1. orthorhombic InS (Pnnm): r2SCAN+rVV10 S release energy relative to solid S 1.41 eV per S atom, weight loss as sulfur in the first decomposition step 21.8 %